DFT results

Formula & Symmetry & System & Functional & τ$_{4ph}$⁻¹/τ$_{tot}$⁻¹ for heat-carrying phonons at room temperature (HSE06, Boltzmann equation) [%] & κ-weighted median phonon MFP (HSE06, BTE, 300 K) [nm] \\
\hline
HgZnSn$_2$As$_4$ & I-4 & temperature: 300 & HSE06 & 21.0 & 186.1 \\